DFT results

At the r²SCAN level, orthorhombic FeGeOS (Pca21) shows a net magnetic moment μ of 0.0 μB per atom.

At the HSE level, tetragonal PdPt4Ni3 (I4/mmm) shows a net magnetic moment μ of 0.6 μB per atom.

According to HSE, rhombohedral Sc2GeSe (R-3m) has a net magnetic moment μ of 0.0 μB per atom.

According to r2SCAN+U, NaCuCoF5 (P-1) has a net magnetic moment μ of 0.2 μB per atom.

At the r2SCAN+rVV10 level, monoclinic VSe4 (C2/c) shows a net magnetic moment μ of 0.0 μB per atom.

According to r2SCANh, tetragonal FeV2O4 has a net magnetic moment μ of 0.0 μB per atom. Experiment gives FeV2O4 (spinel, Fd-3m) a saturation moment per atom of 0.279 μB (4.2 K).

At the r²SCAN level, cubic TiCrMnAl (F-43m) shows a net magnetic moment μ of 0.6 μB per atom.

According to LDA, rhombohedral MnFe3 (R-3m) has a net magnetic moment μ of 1.7 μB per atom.

At the r²SCAN level, orthorhombic Sc5Mg2Fe2 (Cmce) shows a net magnetic moment μ of 0.2 μB per atom.

At the r²SCAN level, tetragonal Pd4Hg3Cd (I4/mmm) shows a net magnetic moment μ of 0.0 μB per atom.

According to r2SCAN+U, monoclinic Cu3O2(BO3) (P21/c) has a net magnetic moment μ of 0.0 μB per atom.

At the r²SCAN level, monoclinic Ba2CrNpS6 (C2/m) shows a net magnetic moment μ of 0.0 μB per atom.

At the PBE0 level, rhombohedral Sr4Be2Al6O3(BO3)8 (R32) shows a net magnetic moment μ of 0.0 μB per atom.

At the HSE level, ZnBe3Se4 (P-43m) shows a net magnetic moment μ of 0.0 μB per atom.

According to r²SCAN, hexagonal CaHf3N4 (P63/mmc) has a net magnetic moment μ of 0.0 μB per atom.

At the MVS level, CsCl-type CoSi ((001) biaxial strain, ε_∥ = -2.25%, ε_⊥ = 0) shows a net magnetic moment μ of 0.3 μB per atom.

At the LDA level, cubic Ti3Cu (Pm-3m) (using the Zr3Cu cell parameters) shows a net magnetic moment μ of 0.0 μB per atom.

According to r²SCAN, Sr3V2Se7 (I4/mmm) (at 3 GPa) has a net magnetic moment μ of 0.2 μB per atom.

According to r2SCAN+U, monoclinic BaZnCoF7 (P21/c) has a net magnetic moment μ of 0.0 μB per atom.

At the r²SCAN level, tetragonal Fe2BeSi (I4/mmm) shows a net magnetic moment μ of 0.0 μB per atom.

At the HSE level, orthorhombic Fe3V2O8 (Cmc21) shows a net magnetic moment μ of 0.0 μB per atom.

At the r²SCAN level, tetragonal Fe2PdAg (P4/mmm) (remark: the magnetic order is undecided) shows a net magnetic moment μ of 1.5 μB per atom.

At the r²SCAN level, tetragonal FeCu2 (I4/mmm) shows a net magnetic moment μ of 1.0 μB per atom.

At the r²SCAN level, orthorhombic KBaVO4 (Pnma) shows a net magnetic moment μ of 0.0 μB per atom.

At the r²SCAN level, SrPbHg6Ti8O24 (R-3) shows a net magnetic moment μ of 0.0 μB per atom.

At the r2SCAN+U+rVV10 level, orthorhombic VWO4 (Pbcn) shows a net magnetic moment μ of 0.5 μB per atom.

According to HSE, MnFePtNi5 (Amm2) (+3% uniaxial strain along [100]) has a net magnetic moment μ of 1.4 μB per atom.

At the HSE level, Cr3As2O8 (P-1) (remark: not the ground state) shows a net magnetic moment μ of 0.9 μB per atom.

At the GGA-PBEsol level, Ti2Hf2O7 (C2/m) (remark: doubtful: it relaxed to a cell whose proportions differ from the given one's by over 8%) shows a net magnetic moment μ of 0.2 μB per atom.

According to r2SCAN+U, monoclinic NaMnMoO5 (Cm) (remark: the magnetic order is undecided) has a net magnetic moment μ of 0.5 μB per atom.

According to r2SCAN+U, SrV4O9 (P4/n) (remark: the magnetic order is undecided) has a net magnetic moment μ of 0.0 μB per atom.

At the optB86b-vdW level, SnReS4 (C2/m) (at 6 GPa) shows a net magnetic moment μ of 0.0 μB per atom.